Q: What does DFT (r2SCAN) give for FeAlSi2 (Cmcm)?
A: The calculated density is 4.50 g/cc, the E_hull (compound itself excluded from the hull) is 66 meV atom⁻¹, the crystal binding energy relative to isolated atoms is 4.56 eV atom⁻¹ and the DOS at EF is 0.37 per eV per atom.

Q: What does DFT (r2SCAN) give for VMn2Zn (P4/mmm)?
A: The dNN(Mn–Zn) is 2.61 Å and the dNN(V–Mn) is 2.61 Å.

Task: estimate the r2SCAN with HSE06's shift result for amorphous Ge16Se49Te35 (remark: a learned potential made the glass).
Answer: optical constant n at 1550 nm 3.171

Q: What does r2SCAN+rVV10 give for C2H2O4Pb (P2_12_12_1)?
A: The C 2p orbital occupancy per atom is 2.0, the band center ε_2p − E_VBM of occupied C states is -6.44 eV, the O 2p orbital occupancy per atom is 4.7 and the band center ε_2p − E_VBM of occupied O states is -3.62 eV.

Task: estimate the r2SCAN shifted to the HSE06 gap result for Rb2MgSn (Cmcm).
Answer: theoretical absorption threshold measured from the band-gap energy 0.41 eV, direct optical absorption onset E_onset at 10 μm⁻¹ 1.49 eV, direct absorption coefficient at 589 nm 63 per μm and ideal PCE at 0.5 μm absorber thickness (direct transitions only) 9.1 %

Task: estimate the r2SCAN+rVV10 result for HfNi4Au (F-43m).
Answer: ΔHf -0.45 eV atom⁻¹

Q: What does HISS give for Sn3Ge8Si (P3m1)?
A: The theoretical VBM–CBM gap is 0.00 eV.

Task: estimate the optPBE-vdW result for Zr4GaB (P4/mcc) (at 5 GPa).
Answer: volume 17.9 Å³/atom

Q: What does r2SCAN+rVV10 give for amorphous Zr68Hf16Y16 oxide (remark: a learned potential made the glass)?
A: The Cahill-Pohl minimum thermal conductivity at 300 K is 1.0 W m⁻¹ K⁻¹, the high-temperature minimum thermal conductivity (Cahill model) is 1.2 W m⁻¹ K⁻¹, the longitudinal sound velocity is 5.56 km s⁻¹ and the transverse sound velocity is 2.96 km s⁻¹.

Q: What does WC give for ScBi2O4Br (P4/mmm)?
A: The CBM effective mass is 0.24 m₀.

Task: estimate the DFT (r2SCAN) result for LiGaCl4 (P2_1/c).
Answer: CBM effective mass 0.74 m₀

Q: What does DFT (r2SCAN) give for Li2ZnHfO4 (I-4m2)?
A: The ΔHf is -2.62 eV atom⁻¹.